- Cd1 Mg3 N8 Ti4 (space group P1, triclinic): PBEsol unit cell volume 202.2 Å³, number of formula units Z 1
- Cd3 In3 Mg2 (space group P1, triclinic): PET-OMat-S (machine-learned potential) (remark: doubtful) unit cell volume 190.8 Å³, number of atoms in the cell 8, volume per atom 23.85 Å³
- Ca2 Li1 O6 Re1 (space group Fm-3m, cubic): r2SCAN unit cell volume 449.4 Å³, number of atoms in the cell 40, volume per atom 11.23 Å³
- rock-salt CaTe (space group Fm-3m): PBEsol unit cell volume (Z = 4) 249.3 Å³